Computed values

With strained cells' stresses (r2SCAN+U), we obtain for Cu<sub>4</sub>GeO<sub>4</sub> in I-4m2 (temperature: 300, bands: hse06, carriers: holes, doping: 19) a longitudinal modulus, as AMSET was given it of 79 GPa.
With strained cells' stresses (r2SCAN+rVV10), we obtain for ordered Mg<sub>0.5</sub>Zn<sub>0.5</sub>S in Pna2<sub>1</sub> (temperature: 300, bands: hse06, carriers: holes, doping: 19) a longitudinal modulus, as AMSET was given it of 104 GPa.
With strained cells' stresses (r2SCAN), we obtain for CuGaSeS in I2<sub>1</sub>2<sub>1</sub>2<sub>1</sub> a longitudinal modulus, as AMSET was given it of 124 GPa.
Calculations on BeGeSb2 in I-42d with strained cells' stresses (r2SCAN+rVV10) yield a longitudinal modulus, as AMSET was given it of 121 GPa.
With strained cells' stresses (r2SCAN), we obtain for magnesium hafnium nitride (MgHfN<sub>2</sub>) in I4<sub>1</sub>/amd a longitudinal modulus, as AMSET was given it of 417 GPa.
Calculations on Te<sub>3</sub>S in P3<sub>1</sub>21 (temperature: 300, bands: hse06, carriers: electrons, doping: 19) with strained cells' stresses (r2SCAN+rVV10) yield a longitudinal modulus, as AMSET was given it of 40 GPa.
Calculations on barium magnesium bismuth antimonide (BaMg<sub>2</sub>BiSb) in P3m1 (temperature: 300, bands: hse06, carriers: electrons, doping: 19) with strained cells' stresses (r2SCAN) yield a longitudinal modulus, as AMSET was given it of 72 GPa.
With strained cells' stresses (r2SCAN+rVV10), we obtain for HgZnSeS in R3m a longitudinal modulus, as AMSET was given it of 91 GPa.
Calculations on AgScSe2 in P3m1 (temperature: 300, bands: hse06, carriers: electrons, doping: 19) with strained cells' stresses (r2SCAN) yield a longitudinal modulus, as AMSET was given it of 86 GPa.
With strained cells' stresses (r2SCAN), we obtain for lutetium tungsten boride (LuWB<sub>4</sub>) in Pbam (temperature: 600, bands: hse06, carriers: holes, doping: 19) a longitudinal modulus, as AMSET was given it of 508 GPa.